Computed values

At the r2SCAN level, Zn$_2$TiON$_2$ (Cmc2$_1$) shows a total (electronic + ionic) dielectric constant of 12.5.
According to r2SCAN, LiMoS$_2$ (P$\bar{1}$) has a total (electronic + ionic) dielectric constant of 15.3.